{"formula": "SrPdAl", "sg": "P4/nmm, No. 129", "xc": "DFT (r2SCAN)", "bulk modulus [GPa]": 35}
{"formula": "AlCoF6", "sg": "R-3, No. 148", "xc": "DFT (r2SCAN)", "remark": "doubtful: the run may have ended in a false, metastable or unconverged electronic or spin state", "lowest optical phonon at the zone centre (negative if imaginary) [cm⁻¹]": -817.6}
{"formula": "ordered Cs0.5Li0.5AmO2", "sg": "Cmcm, No. 63", "xc": "DFT (r2SCAN)", "calculated band gap with spin-orbit coupling [eV]": 0.00}
{"formula": "CoTi5N6", "sg": "C2/m, No. 12", "xc": "DFT (r2SCAN)", "volume [Å³ per atom]": 9}